r2SCAN+rVV10 run on tetragonal CuInS2(101) with a cubic Y3Al5O12(110) overlayer finished: shortest interatomic distance across the interface = 2.03 Å
r2SCAN+rVV10 run on I-4 Ni3P(110) on R3m GeTe(11-20) finished: shortest interatomic distance across the interface = 2.28 Å, interface dipole barrier = 0.0268 eV
r2SCAN+rVV10 run on Amm2 KNbO3(100) on I-42m Ag2ZnSnS4(001) finished: shortest interatomic distance across the interface = 2.05 Å
r2SCAN+rVV10 run on orthorhombic CaZrO3(010) with a B2 HoMg(110) overlayer finished: shortest interatomic distance across the interface = 2.10 Å, interface dipole barrier = 1.39 eV
r2SCAN+rVV10 run on P-3m1 ZrTe2(0001) on I4122 CdAs2(100) finished: shortest interatomic distance across the interface = 2.92 Å, interface dipole barrier = 0.274 eV
r2SCAN+rVV10 run on rhombohedral ZnSnO3(11-20) with a cubic RuAl(100) overlayer finished: shortest interatomic distance across the interface = 1.96 Å, interface dipole barrier = -1.53 eV
r2SCAN+rVV10 run on cubic Mg2Ge(111) with a rhombohedral Sb(0001) overlayer finished: shortest interatomic distance across the interface = 2.90 Å, interface dipole barrier = 1.29 eV
r2SCAN+rVV10 run on Fddd TiSi2(010) on Fm-3m PbSe(110) finished: shortest interatomic distance across the interface = 2.42 Å
r2SCAN+rVV10 run on cubic InAs(100) with a cubic AlSb(100) overlayer, lattice match 3 finished: shortest interatomic distance across the interface = 2.48 Å
r2SCAN+rVV10 run on P63/mmc Tc(0001) on Pnma YFeO3(110) finished: shortest interatomic distance across the interface = 2.05 Å, interface dipole barrier = 0.46 eV
r2SCAN+rVV10 run on cubic Ir(100) with a tetragonal NbAs(001) overlayer finished: shortest interatomic distance across the interface = 2.45 Å
r2SCAN+rVV10 run on I-42d SiO2(001) on Cmcm TlI(111) finished: shortest interatomic distance across the interface = 2.35 Å
r2SCAN+rVV10 run on Fd-3m Ge(110) on Cmm2 V2MoO8(010) finished: shortest interatomic distance across the interface = 1.83 Å, interface dipole barrier = -1.96 eV
r2SCAN+rVV10 run on cubic Ca3BiN(110) with a cubic AlSb(110) overlayer finished: shortest interatomic distance across the interface = 3.00 Å
r2SCAN+rVV10 run on orthorhombic Sc2S3(001) with a cubic LaSe(100) overlayer finished: shortest interatomic distance across the interface = 2.76 Å, interface dipole barrier = -2.03 eV
r2SCAN+rVV10 run on P-3m1 ZrTe2(0001) on P63/mmc InSe(0001) finished: shortest interatomic distance across the interface = 3.85 Å, interface dipole barrier = -0.05 eV